According to r2SCAN+rVV10, C4H10N8O6Sr (P-1, no. 2) has an energy above the hull (EAH) of 248 meV per atom, an E_coh of 4.48 eV atom⁻¹ and a crystal density of 2.18 g/cm³.

According to GGA-PBEsol, La2Ru4ZnSn3 (P-4m2, no. 115) has a wavenumber of the lowest-lying optical phonon at the Brillouin zone centre (negative if imaginary) of -50.99 cm^-1.

According to r²SCAN, β-MoB (biaxial ε∥ = -0.5%, (010) plane) has a wavenumber of the lowest-lying optical phonon at the Brillouin zone centre (negative if imaginary) of 202.9 cm^-1.

At the r²SCAN level, a neutral N-site vacancy (V_{N}) in BaN2 (C2/c, no. 15) (N-rich conditions) shows a formation energy before relaxation of 2.26 eV and a ΔM_net of 2.4 μB.

According to r2SCAN+rVV10, Fr4PoSe (P4/mmm, no. 123) has an in-plane electron effective mass m*ab of 0.27 m₀ and an effective electron mass in the c direction of 0.26 m₀.

At the HSE level, CaAgPO4 (001) (Cmcm, no. 63) (half a plane of Ca termination above O, from the bulk band edges) shows a surface electron affinity of 1.48 eV.

At the HSE level, Sr4Cu6F19 (I23) shows a calculated energy gap for one spin direction of 6.61 eV.

According to r²SCAN, AcSiBO5 (P3121, no. 152) has a ΔHf of -3.27 eV atom⁻¹.

At the r2SCAN+rVV10 level, R-3m LiPb(10-11) on Pnma YCuS2(100) (remark: this method failed a lab check: work of separation) shows an ideal work of separation of 0.72 J m⁻².

At the r²SCAN level, Na2TiTeO6 (R3, no. 146) (biaxial ε∥ = -1.6%, (0001) plane) shows a wavenumber of the lowest-lying optical phonon at the Brillouin zone centre (negative if imaginary) of 164.3 cm^-1.

At the r²SCAN level, NaCa3IrO6 (R-3c) shows an energy separation to the next valence band of the same spin of 0.00 eV.

At the r2SCAN+U level, Fr2MoF5 (P4/mmm) shows an electron band mass of 0.53 m₀.